r2SCAN shifted to the HSE06 gap run on monoclinic Nd2NF3 (C2/m) finished: n_∞ = 1.94, ε_∞ = 3.75, real part of the complex refractive index at 589 nm = 1.99, long-wavelength Δn = 0.080, birefringence (λ = 589 nm) = 0.093, Abbe no. = 27
r2SCAN+rVV10 shifted to the HSE06 gap run on monoclinic Pa2LiK3Se6 (C2/m) finished: n_∞ = 2.16, ε_∞ = 4.69, real part of the complex refractive index at 589 nm = 2.27, long-wavelength Δn = 0.113, birefringence (λ = 589 nm) = 0.146, optical absorption edge at 1 μm⁻¹ (direct transitions only) = 2.36 eV
r2SCAN shifted to the HSE06 gap run on monoclinic AcCa2SbO6 (Pc) finished: n_∞ = 1.89, ε_∞ = 3.58, real part of the complex refractive index at 589 nm = 1.92, long-wavelength Δn = 0.018, birefringence (λ = 589 nm) = 0.019, Abbe no. = 48
r2SCAN+rVV10 shifted to the HSE06 gap run on monoclinic UBeCsS4 (P21/m) finished: n_∞ = 2.81, ε_∞ = 7.91, real part of the complex refractive index at 589 nm = 2.92, long-wavelength Δn = 0.626, birefringence (λ = 589 nm) = 0.469, optical absorption edge at 1 μm⁻¹ (direct transitions only) = 1.05 eV
r2SCAN+U shifted to the HSE06 gap run on cubic Mn3Cr4CmO12 (Im-3) finished: n_∞ = 2.30, ε_∞ = 5.29, real part of the complex refractive index at 589 nm = 2.39, Abbe no. = 18, optical absorption edge at 1 μm⁻¹ (direct transitions only) = 3.31 eV, calculated blueshift of the absorption onset from the bandgap = 0.17 eV
r2SCAN shifted to the HSE06 gap + SOC run on BiF3 (Imm2) finished: n_∞ = 1.83, ε_∞ = 3.36, real part of the complex refractive index at 589 nm = 1.87, long-wavelength Δn = 0.085, birefringence (λ = 589 nm) = 0.091, Abbe no. = 35 [observed: BiF3 (cubic, Fm-3m): refractive index = 1.74 (at 589 nm)]
r2SCAN+U shifted to the HSE06 gap run on CdMoF6 (R-3) finished: n_∞ = 1.59, ε_∞ = 2.54, real part of the complex refractive index at 589 nm = 1.62, long-wavelength Δn = 0.021, birefringence (λ = 589 nm) = 0.026, optical absorption edge at 1 μm⁻¹ (direct transitions only) = 4.84 eV
r2SCAN shifted to the HSE06 gap run on Na2Cd2PoO6 (C2/m) finished: n_∞ = 1.93, ε_∞ = 3.74, real part of the complex refractive index at 589 nm = 2.01, long-wavelength Δn = 0.094, birefringence (λ = 589 nm) = 0.102, optical absorption edge at 1 μm⁻¹ (direct transitions only) = 2.93 eV
r2SCAN+rVV10 shifted to the HSE06 gap run on CH7N5O3 (P-1) finished: n_∞ = 1.62, ε_∞ = 2.63, real part of the complex refractive index at 589 nm = 1.64, long-wavelength Δn = 0.295, birefringence (λ = 589 nm) = 0.315, Abbe no. = 44
r2SCAN+rVV10 shifted to the HSE06 gap run on cubic TiAu3LiTe4 (P-43m) finished: n_∞ = 3.23, ε_∞ = 10.5, real part of the complex refractive index at 589 nm = 4.67, optical absorption edge at 1 μm⁻¹ (direct transitions only) = 1.81 eV, calculated blueshift of the absorption onset from the bandgap = 0.29 eV, optical absorption edge at 10 μm⁻¹ (direct transitions only) = 1.86 eV
r2SCAN+rVV10 shifted to the HSE06 gap run on monoclinic PaLi2Cs2Te4 (C2/m) finished: n_∞ = 2.24, ε_∞ = 5.00, real part of the complex refractive index at 589 nm = 2.37, long-wavelength Δn = 0.094, birefringence (λ = 589 nm) = 0.126, optical absorption edge at 1 μm⁻¹ (direct transitions only) = 3.27 eV
r2SCAN shifted to the HSE06 gap run on monoclinic MgP4 (P21/c) finished: n_∞ = 3.00, ε_∞ = 9.01, real part of the complex refractive index at 589 nm = 3.37, long-wavelength Δn = 0.216, birefringence (λ = 589 nm) = 0.375, optical absorption edge at 1 μm⁻¹ (direct transitions only) = 1.87 eV